Calculated properties

Fe3SiC (space group Cmcm) | PBEsol | calculated density: 7.03 g/cm^3 | formation energy with respect to competing phases: 56 meV atom⁻¹ | D(E$_{F}$): 0.38 per eV per atom
Fe3Rh4Ga (space group P4/mmm) | r2SCAN | B$_{0}$: 215 GPa
glassy Si$_{40}$N$_{40}$O$_{20}$, $\mathrm{P_{O}}$, site average, Fermi energy at the valence band edge, referenced to orthorhombic black P and O$_{2}$ molecules | r2SCAN (remark: the same calculation in HSE06 failed its lab check in oxides; a learned potential made the glass) | formation energy in charge state +1: 6.11 eV | formation energy in charge state 0: 7.02 eV | formation energy in charge state -1: 8.52 eV
ScFeRh2 (space group Fm-3m) | r2SCAN + SOC | net spin magnetization: 0.88 T
CrPd2Au (space group P4/mmm) | r2SCAN | polycrystalline shear wave velocity: 2.193 km/s | Debye temperature from elastic constants: 294.0 K
MgCoBO$_{4}$ (space group Pnma, #62), $\mathrm{Al_{Mg}}$ | HSE06 | donor level (+1/0) above E$_{v}$: 3.21 eV | donor level (+1/0) below E$_{c}$: 1.19 eV
glassy Si$_{26}$As$_{14}$Te$_{48}$S$_{12}$ (at.%) | r2SCAN+rVV10 (remark: a learned potential made the glass; this method failed its lab check; its conductivities tend to be low) | AF thermal conductivity at 600 K: 0.111 W/m-K
SrReF$_{6}$ (space group R-3m, #166) | r2SCAN | largest atomic spin magnetic moment: 1.761 Bohr magnetons
SbTeSe (space group C2/m, #12) | PBEsol | B$_{0}$: 23 GPa
P (010) [Cmce] covered by C (0001) [P6$_{3}$/mmc] | r2SCAN+rVV10 | closest atomic contact across the interface: 3.51 Å | interface dipole (ID): -0.187 eV
ScZrInN (space group P63mc) | r2SCAN | volume: 17.3 Å³/atom
Ce4N2Te3 (space group Pnma) | r2SCAN+rVV10 | E_above_hull: 0.0 meV atom⁻¹ | E$_{coh}$: 5.65 eV atom⁻¹ | calculated density: 6.57 g/cm^3
SmBiNi$_{2}$O$_{6}$ (space group R3, #146) | r2SCAN+U | shortest Ni–O bond length: 2.02 Å | shortest Bi–O bond length: 2.12 Å | shortest Sm–O bond length: 2.26 Å
Sc$_{3}$Mg$_{2}$Cu$_{3}$ (space group Immm, #71) | r2SCAN | second-order elastic constant C$_{11}$: 112 GPa | second-order elastic constant C$_{12}$: 49.0 GPa | second-order elastic constant C$_{13}$: 60.0 GPa | second-order elastic constant C$_{22}$: 145 GPa | second-order elastic constant C$_{23}$: 35.3 GPa | second-order elastic constant C$_{33}$: 109 GPa
Nb$_{4}$Au$_{2}$CN (space group P-3m1, #164) | r2SCAN | λ at the reflectance dip: 520 nm | reflectance at the local minimum of the reflection spectrum: 53 %
ScPt$_{2}$Zn$_{2}$Ga$_{2}$ (space group R-3m, #166) | PBEsol | volume: 16.0 Å³/atom
cadmium sitting on gallium or indium sites where the In$_{0.25}$Ga$_{0.75}$As layer meets the underlying GaAs(001), 1.56×10¹⁴ atoms/cm² | r2SCAN | bulk-to-interface segregation energy ΔE$_{seg}$ (GaAs bulk reference): -0.23 eV | bulk-to-interface segregation energy ΔE$_{seg}$ (In$_{0.25}$Ga$_{0.75}$As bulk reference): 0.06 eV | ΔE for solute transfer (bulk GaAs → bulk In$_{0.25}$Ga$_{0.75}$As): -0.29 eV
YZr$_{2}$N$_{3}$ (space group I4/mmm, #139), (001) plane strained biaxially by -1% | AM05 | N(E) within ~0.2 eV of E$_{F}$: 0.258 states/eV per atom | strain energy: 4.863 meV atom⁻¹ | ⟨σ$_{∥}$⟩ (tension positive): -5.925 GPa
FeN (space group F-43m, #216), (111) facet | r2SCAN (remark: may be polar) | surface energy per unit area: 1.68 J/m2
Y$_{5}$Sc (space group Cm, #8) | r2SCAN | average Bader volume of Y: 31.3 Å3 | average Bader volume of Sc: 32.2 Å3
Sr$_{2}$GaGeN (space group P2$_{1}$/m, #11), CB electrons | r2SCAN + SOC (remark: The undoped crystal's own electrons and holes change the coefficient by 10 μV/K or more up to 10¹⁸ per cm³ at 300 K, up to 10²⁰ at 600 K and up to 10²⁰ at 900 K, and the second set's often at heavier doping and lower temperature too. Those values, of which some even have their sign reversed, hang on the gap, and on giving electrons and holes the same relaxation time. r2SCAN usually makes a gap too narrow. HSE06 gives these bands a gap of 0.50 eV) | S (900 K, doping 1e+18 cm⁻³): 102 uV/K | S (900 K, doping 1e+19 cm⁻³): 70 uV/K | S (900 K, doping 1e+20 cm⁻³): -160 uV/K | S (900 K, doping 1e+21 cm⁻³): -99 uV/K
Ca$_{2}$ZrSnO$_{6}$ (space group R3, #146) | r2SCAN | n-type DOS effective mass: 1.6 mₑ | effective conduction band density of states (300 K): 5.3e+19 cm^-3 | CB1–CB2 separation: 1.02 eV | hole effective mass: 5.9 mₑ | hole DOS effective mass: 17 mₑ | effective density of states at the valence band edge at 300 K: 1.7e+21 cm^-3
In$_{0.6875}$Al$_{0.3125}$As$_{0.125}$Sb$_{0.875}$/In$_{0.625}$Ga$_{0.375}$As$_{0.4375}$Sb$_{0.5625}$ heterojunction, coherently strained to (001)-oriented In$_{0.5}$Ga$_{0.5}$Sb | HSE06 + SOC (remark: a layer has next to no gap) | conduction band offset ΔE$_{c}$ (positive if lower in In$_{0.6875}$Al$_{0.3125}$As$_{0.125}$Sb$_{0.875}$): -0.614 eV | valence band offset ΔE$_{v}$ (positive if lower in In$_{0.625}$Ga$_{0.375}$As$_{0.4375}$Sb$_{0.5625}$): -0.042 eV | calculated band gap of In$_{0.6875}$Al$_{0.3125}$As$_{0.125}$Sb$_{0.875}$: 0.580 eV | calculated band gap of In$_{0.625}$Ga$_{0.375}$As$_{0.4375}$Sb$_{0.5625}$: -0.076 eV
Li$_{2}$CaGeO$_{4}$ (space group I-42m, #121), $\mathrm{Ge_{Li}}$ | r2SCAN with HSE06 band edges | acceptor level (0/-1) above E$_{v}$: 5.09 eV | acceptor level (0/-1) below E$_{c}$: 1.08 eV | double acceptor level (-1/-2) above E$_{v}$: 5.13 eV | double acceptor level (-1/-2) below E$_{c}$: 1.05 eV | triple acceptor level (-2/-3) above E$_{v}$: 5.55 eV | triple acceptor level (-2/-3) below E$_{c}$: 0.63 eV